First-principles data

Crystal & Symmetry & Method & Remark & Result \\
\hline
SrMoO4 & P21/c & r2SCAN+rVV10 & - & unit cell volume 365.4 Å³; number of formula units Z 4 \\
monoclinic YAlSe₃ & Pm, no. 6 & r2SCAN+rVV10 & - & cell volume 277.5 Å³; number of atoms in the cell 10 \\
monoclinic Zn₃Al₃SbAs₂Se₃ & Cm, no. 8 & PBEsol+D3 & - & volume of the unit cell 552.7 Å³; number of atoms in the cell 24 \\
orthorhombic Hf₂TaNbGe₂ & Immm, no. 71 & HSE06 hybrid DFT & - & volume of the unit cell 218.8 Å³; number of formula units Z 2 \\
cubic PbVO₃ & Pm-3m, no. 221 & MACE-MPA-0 (machine-learned potential) & - & unit-cell volume (5 atoms) 61.88 Å³ \\
BaZnInSn & R3m & AM05 & - & conventional cell volume (hexagonal axes) 352.3 Å³; number of atoms in the cell 12 \\
monoclinic CaInAlCl₄F₂ & C2, no. 5 & DFT (PBEsol) & - & volume of the conventional unit cell 434.7 Å³; number of formula units Z 2 \\
orthorhombic Y₆GaS₄ & Cmcm, no. 63 & r2SCAN+rVV10 & - & cell volume V (Z = 4) 1001 Å³ \\
hexagonal WMoS₄ & P-6m2, no. 187 & GFN1-xTB (tight binding) & doubtful: it relaxed to a cell whose proportions differ from the given one's by over 8% & volume of the conventional unit cell 103.8 Å³; number of formula units Z 1 \\
rhombohedral AgGa₂ & R-3m, no. 166 & DFT (PBE) & - & cell volume (hexagonal axes) 164.5 Å³; number of atoms in the cell 9 \\
tetragonal Ta₅NbRu₂ & I4/mmm, no. 139 & r2SCAN meta-GGA & - & volume of the conventional unit cell 268.7 Å³; number of formula units Z 2 \\
rhombohedral ordered Zr₀.₅Ti₀.₅C & R-3m, no. 166 & r2SCAN meta-GGA & - & conventional cell volume (hexagonal axes) 139.4 Å³; number of atoms in the cell 12 \\
Na2LiSbSe4 & I-4 & DFT (PBEsol) & doubtful: it relaxed to a cell whose proportions differ from the given one's by over 8% & unit-cell volume (16 atoms) 426.1 Å³ \\
trigonal ordered BaAl₀.₅Ga₁.₅O₄ & P3, no. 143 & SOGGA11 & doubtful: this method may have relaxed the cell to another structure than the given one & unit cell volume (14 atoms) 244.7 Å³ \\
tetragonal DyBiV₂O₈ & I-4m2, no. 119 & SevenNet-0 (machine-learned potential) & - & volume of the unit cell 343.8 Å³; number of atoms in the cell 24 \\
orthorhombic MgGeO₃ (magnesium metagermanate) & Pbca, no. 61 & r2SCAN meta-GGA & - & unit-cell volume 901.6 Å³; number of atoms in the cell 80 \\
orthorhombic Ta₂Mn & Cmcm, no. 63 & r2SCAN meta-GGA & - & unit cell volume (12 atoms) 185.5 Å³ \\
orthorhombic MgSnO₃ (magnesium metastannate) & Pnma, no. 62 & DFT (PBE) & - & volume of the conventional unit cell (Z = 4) 227.9 Å³ \\
Sc2C3N6 & C2/m & DFT (PBEsol) & - & unit cell volume 236.3 Å³; number of atoms in the cell 22; volume per atom 10.74 Å³ \\
hexagonal K₃NaRe₂O₉ & P6₃/mmc, no. 194 & r2SCAN meta-GGA & - & conventional cell volume (Z = 2) 445.8 Å³ \\
CoGeTeO6 & P312 & r2SCAN meta-GGA & - & unit cell volume 96.39 Å³; number of atoms in the cell 9 \\
chalcopyrite silver gallium telluride & - & DFT (PBE) & - & cell volume V (Z = 4) 503.6 Å³; volume per atom 31.47 Å³ \\
tetragonal Y₂Sc₂InN₅ & I4mm, no. 107 & MACE-MPA-0 (machine-learned potential) & - & cell volume V 264.9 Å³; number of atoms in the cell 20 \\
cubic In₄SbAs₃ & P-43m, no. 215 & r2SCAN meta-GGA & - & unit cell volume 241.4 Å³; number of formula units Z 1; volume per atom 30.17 Å³ \\
cubic ordered LuSe₀.₇₅S₀.₂₅ & Pm-3m, no. 221 & PET-MAD-S 1.6 (machine-learned potential) & - & volume of the conventional unit cell (8 atoms) 171.9 Å³ \\
Na2BiAsSnS6 & P3 & SevenNet-l3i5 (machine-learned potential) & - & cell volume V (Z = 1) 269.6 Å³ \\
orthorhombic PrHf₄N₆ & Cmcm, no. 63 & r2SCAN meta-GGA & - & unit cell volume (44 atoms) 564.1 Å³ \\
tetragonal ScAu₂O₄ & I4₁/a, no. 88 & r2SCAN meta-GGA & - & volume of the conventional unit cell 333.0 Å³; number of formula units Z 4 \\
orthorhombic ordered CuBr₀.₅I₀.₅ & Pmc2₁, no. 26 & GFN1-xTB (tight binding) & - & volume of the conventional unit cell (8 atoms) 217.3 Å³ \\
tetragonal Nb₂MoZn & P4/mmm, no. 123 & PET-OMat-S (machine-learned potential) & - & unit cell volume 66.88 Å³; number of formula units Z 1 \\
trigonal InAlPSb & P3m1, no. 156 & DFT (PBE) & - & volume of the unit cell 113.0 Å³; number of formula units Z 1 \\
B2 CoAl & Pm-3m & rVV10 & - & conventional cell volume (Z = 1) 23.38 Å³; volume per atom 11.69 Å³ \\